| crystal | symmetry | case | functional | remark | proportion of states on the magnetic ions at the poorer edge of the DMFT band gap, defined as 0 if the gap is absent or set by a broad band [%] | electronic heat capacity coefficient by DMFT [mJ/(mol K²)] | experimental value |
|---|---|---|---|---|---|---|---|
| monoclinic Ti₅Te₆ | C2/m, monoclinic | - | r2SCAN+DMFT at 600 K with a fixed double counting | - | 0.00 | 53 | - |
| Y2V3Ni | C2 | double counting: fixed, bands: pbesol, kelvin: 600 | PBEsol+DMFT at 600 K with a fixed double counting | - | 0.00 | 42.6 | - |
| ScNi2Ge3 | I4/mmm | - | r2SCAN+DMFT at 600 K with a fixed double counting | - | 0.00 | 6.84 | - |
| Ti8C4N3 | C2/m | - | PBEsol+DMFT at 600 K with a fixed double counting | - | 0.00 | 14 | - |
| cubic Mn₃Ti₃N | Fd-3m, cubic | double counting: fixed, bands: r2scan, kelvin: 600 | r2SCAN+DMFT at 600 K with a fixed double counting | - | 0.00 | 13.3 | - |
| tetragonal Mn₃Ti₅C | P4/mmm, tetragonal | double counting: fixed, bands: pbesol, kelvin: 600 | PBEsol+DMFT at 600 K with a fixed double counting | - | 0.00 | 20.7 | - |
| cubic CoFeTi₄ | F-43m, cubic | double counting: fixed, bands: r2scan, kelvin: 600 | r2SCAN+DMFT at 600 K with a fixed double counting | - | 0.00 | 23.4 | - |
| orthorhombic Ni₄GdSi | Cmmm, orthorhombic | - | r2SCAN+DMFT at 600 K with a fixed double counting | - | 0.00 | 9.84 | - |
| orthorhombic CuCo₃Y₄ | Pmm2, orthorhombic | - | r2SCAN+DMFT at 600 K with a fixed double counting | - | 0.00 | 29.6 | - |
| orthorhombic Zn₂IrLi₅ | Pbam, orthorhombic | - | PBEsol+DMFT at 600 K with a fixed double counting | - | 0.00 | 6.16 | - |
| ScCo2Al | Fm-3m | double counting: fixed, bands: r2scan, kelvin: 600 | r2SCAN+DMFT at 600 K with a fixed double counting | - | 0.00 | 1.2 | - |
| tetragonal GaZn₂Ti₅ | I4/mmm, tetragonal | - | PBEsol+DMFT at 600 K with a fixed double counting | - | 0.00 | 26.24 | - |
| HfNbInC | P-3m1 | - | r2SCAN+DMFT at 600 K with a fixed double counting | - | 0.00 | 2.496 | - |
| HfTi4N | C2/c | - | PBEsol+DMFT at 600 K with a fixed double counting | - | 0.00 | 12.6 | - |
| orthorhombic Co₆ZrYB₄ | Pmmm, orthorhombic | - | r2SCAN+DMFT at 600 K with a fixed double counting | - | 0.00 | 17 | - |
| cubic Mn₃V₃C | Fd-3m, cubic | double counting: fixed, bands: r2scan, kelvin: 600 | r2SCAN+DMFT at 600 K with a fixed double counting | - | 0.00 | 36.4 | - |
| Fe3Sn6Ge | C2/m | double counting: fixed, bands: r2scan, kelvin: 600 | r2SCAN+DMFT at 600 K with a fixed double counting | - | 0.00 | 49 | - |
| orthorhombic GaTi₃C | Cmcm, orthorhombic | - | PBEsol+DMFT at 600 K with a fixed double counting | - | 0.00 | 9.80 | - |
| orthorhombic Al₄CoLa | Pmma, orthorhombic | - | PBEsol+DMFT at 600 K with a fixed double counting | - | 0.00 | 3.6 | - |
| trigonal Ti₂MgCN₂ | P-3m1, trigonal | - | PBEsol+DMFT at 600 K with a fixed double counting | - | 0.00 | 1.2 | - |
| orthorhombic NiDyGe | Pnma, orthorhombic | - | r2SCAN+DMFT at 600 K with a fixed double counting | 4f levels left out | 0.00 | 5.07 | - |
| Ti4Ni4Si7 | I4/mmm | - | r2SCAN+DMFT at 600 K with a fixed double counting | - | 0.00 | 15.5 | - |
| monoclinic Ni₂GdB₂ | C2/c, monoclinic | - | r2SCAN+DMFT at 600 K with a fixed double counting | - | 0.00 | 5.45 | - |
| orthorhombic CoTiSi | Pnma, orthorhombic | - | r2SCAN+DMFT at 600 K with a fixed double counting | - | 0.00 | 7.62 | - |
| TiV3 | P4/nmm | - | PBEsol+DMFT at 600 K with a fixed double counting | - | 0.00 | 23.80 | V0.75Ti0.25 (alloy, bcc, Im-3m): Sommerfeld coefficient = 10.6 mJ/(mol K²) (normal state) |
| Zr6Co16Ge7 | Fm-3m | - | r2SCAN+DMFT at 600 K with a fixed double counting | - | 0.00 | 88.7 | - |
| tetragonal Ta₅Ge₃ | I4/mcm, tetragonal | - | r2SCAN+DMFT at 600 K with a fixed double counting | - | 0.00 | 7.28 | - |
| rhombohedral GaV₈ | R-3, rhombohedral | double counting: fixed, bands: pbesol, kelvin: 600 | PBEsol+DMFT at 600 K with a fixed double counting | - | 0.00 | 48.51 | - |
| epsilon-tricobalt nitride (Co3N) | - | - | r2SCAN+DMFT at 600 K with a fixed double counting | - | 0.00 | 40.4 | - |
| Ti₄AlN₃ MAX phase | - | - | r2SCAN+DMFT at 600 K with a fixed double counting | - | 0.00 | 2.712 | Sommerfeld coefficient = 8.08 mJ/(mol K²) |
| hexagonal NiFe₃Y₆ | P-6m2, hexagonal | double counting: fixed, bands: pbesol, kelvin: 600 | PBEsol+DMFT at 600 K with a fixed double counting | - | 0.00 | 87 | - |
| tetragonal MnCrTiC | P4/mmm, tetragonal | double counting: fixed, bands: r2scan, kelvin: 600 | r2SCAN+DMFT at 600 K with a fixed double counting | - | 0.00 | 11.6 | - |